With r2SCAN, we obtain for α-TiY2O5 a Δa/a (%) per 1% ΔV/V of 0.42, a Δb/b (%) per 1% ΔV/V of 0.28 and a linear strain along c (%) per 1% increase in volume of 0.30.

Calculations on ordered Ge0.125Si0.875O2 (space group P3_121, trigonal) with r2SCAN yield a Δa/a (%) per 1% ΔV/V of 0.37 and a linear strain along c (%) per 1% increase in volume of 0.25.